{"compound": "Ag2In2STe3", "space_group": "C2", "system": "As substituting for S, 1 in 4", "method": "r²SCAN", "substitution energy [eV]": 1.46}